Na3Cd2ZrO6 (C2/m, monoclinic) by DFT (r2SCAN) => magnetic moment per formula unit 1.00 μB
Co3Al2Si3O12 (Ia-3d) by DFT (PBE) (remark: in its own antiferromagnetic order) => total magnetic moment 0.00 μB/formula unit